DFT results

Calculations on Cu3Ru2NiCo in Imm2, #44 with PET-OMat-S (machine-learned potential) yield a cell volume V (Z = 2) of 170.4 Å³.
Calculations on Ca2SeI2 in R-3m, #166 with HSE06+D3 yield a unit cell volume (hexagonal axes, Z = 3) of 483.6 Å³.
Calculations on GeSc2Se2Te2 in R-3m, #166 with SevenNet-l3i5 (machine-learned potential) yield a unit-cell volume (hexagonal axes) of 625.2 Å³, a number of atoms in the cell of 21 and a volume per atom of 29.77 Å³.
Calculations on Tl3ZnBr5 in I4/mcm with r²SCAN+rVV10 yield a unit-cell volume of 1105 Å³, a number of formula units Z of 4 and a volume per atom of 30.70 Å³.
With GGA-PBE, we obtain for rock-salt barium selenide in Fm-3m, #225 a unit cell volume (Z = 4) of 294.5 Å³.
Calculations on SrClI in F-43m, #216 with GGA-PBE yield a cell volume V (12 atoms) of 442.5 Å³.
Calculations on Sn2LaNaO6 in I-42m, #121 with SevenNet-0 (machine-learned potential) yield a cell volume V of 266.2 Å³, a number of atoms in the cell of 20 and a volume per atom of 13.31 Å³.
With MACE-MPA-0 (machine-learned potential), we obtain for SnZn4SiO8 in I-4, #82 a unit-cell volume of 360.9 Å³ and a number of atoms in the cell of 28.
With r²SCAN, we obtain for TiScO in P4/nmm, #129 a unit cell volume of 80.40 Å³ and a number of atoms in the cell of 6.
Calculations on YPd2Mg3 in P6/mmm with HSE yield a unit cell volume (Z = 1) of 120.7 Å³.
Calculations on HgCdTe2 in P-4m2 with GGA-PBE yield a volume of the conventional unit cell of 146.0 Å³ and a number of atoms in the cell of 4.
With LDA, we obtain for In3NPAs in P3m1, #156 a volume of the unit cell of 132.8 Å³ and a number of formula units Z of 1.
With r²SCAN0, we obtain for CdB2F8 in I4/m, #87 a volume of the conventional unit cell (Z = 2) of 292.6 Å³.
With r²SCAN+D3(BJ), we obtain for Zr2TiSe3Te3 in P3m1 a unit cell volume of 242.8 Å³ and a number of formula units Z of 1.
With r²SCAN, we obtain for Be8Sn5Se10Cl16 in P-1 a cell volume (Z = 1) of 1131 Å³ and a volume per atom of 29.00 Å³.
Calculations on MoK2F5 in C2/c, #15 with r²SCAN+rVV10 yield a volume of the unit cell (32 atoms) of 545.6 Å³ and a volume per atom of 17.05 Å³.
Calculations on Al2Cu2Te3Se in C2, #5 with LDA yield a volume of the unit cell (16 atoms) of 399.4 Å³.
Calculations on Sc2ZnF8 in C2/m, #12 with r²SCAN yield a unit cell volume of 266.4 Å³ and a number of formula units Z of 2.
Calculations on GaMn3As in P4/nmm, #129 with r²SCAN yield a conventional cell volume of 151.4 Å³, a number of formula units Z of 2 and a volume per atom of 15.14 Å³.
With r²SCAN, we obtain for Ba3Sn4Ge2 in Pnma a volume of the unit cell (72 atoms) of 2548 Å³.
Calculations on ScLa4 in I4/m, #87 with GGA-PBEsol yield a unit cell volume of 315.7 Å³ and a number of atoms in the cell of 10.
Calculations on GaMoB in Cmcm, #63 with r²SCAN yield a cell volume of 139.2 Å³, a number of atoms in the cell of 12 and a volume per atom of 11.60 Å³.
With PBE0, we obtain for pyrochlore Y2Ti2O7 in Fd-3m a unit cell volume of 1020 Å³ and a number of formula units Z of 8.
Calculations on RuCuO4 in Cmmm, #65 with r²SCAN+U yield a volume of the conventional unit cell (Z = 2) of 123.0 Å³.